Calculated properties

## Hf2VSeS5 in Cm, at 1 GPa
rVV10 results
longest V–X distance (X = first-shell neighbor): 2.499 angstrom
volume strain ε_V: -2.671 %